DFT results

formula; symmetry; theory; result
B3 beryllium telluride; -; r2SCAN; "cell volume V 181.6 Å³; number of atoms in the cell 8; volume per atom 22.70 Å³"
GeS; P21/m; LDA; volume of the unit cell (4 atoms) 89.87 Å³
fluorite-type tin(IV) oxide; No. 225; r2SCAN; "unit cell volume (Z = 4) 130.1 Å³; volume per atom 10.84 Å³"
MgHgO2; R-3m; r2SCANh; "volume of the conventional unit cell (hexagonal axes) 158.9 Å³; number of formula units Z 3; volume per atom 13.24 Å³"
Co3NbTi2; No. 38; PET-OMat-S (machine-learned potential); "unit-cell volume 166.6 Å³; number of formula units Z 2; volume per atom 13.88 Å³"
Ga3CuP2Te2; No. 115; HSE06; "cell volume 190.0 Å³; number of atoms in the cell 8"
InMgSc2N; No. 123; r2SCAN; "conventional cell volume 86.10 Å³; number of formula units Z 1"
MgMn2Pd3; P2/m; r2SCAN; "cell volume V 1174 Å³; number of formula units Z 13; volume per atom 15.05 Å³"
ThPd2Si2; I4/mmm; r2SCAN; volume of the conventional unit cell (Z = 2) 178.5 Å³
AlY3O; No. 221; PET-OMAD-S (machine-learned potential); unit-cell volume (5 atoms) 102.9 Å³
Sn6Rh7Ca4; No. 229; r2SCAN; "unit cell volume 672.2 Å³; number of atoms in the cell 34"
RuAuZn2; P4/mmm; MACE-MPA-0 (machine-learned potential); volume of the conventional unit cell (4 atoms) 58.93 Å³
Rh2TiSi; No. 69; SevenNet-0 (machine-learned potential); volume of the unit cell (16 atoms) 223.8 Å³
Hg2GeSiBi4; I-4; r2SCAN; "volume of the unit cell 552.4 Å³; number of formula units Z 2"
SnLu4C2Sb; No. 187; HSE12s; "conventional cell volume 165.6 Å³; number of atoms in the cell 8"
Ag2CuSc3Se6; No. 162; PBEsol; cell volume (Z = 1) 240.8 Å³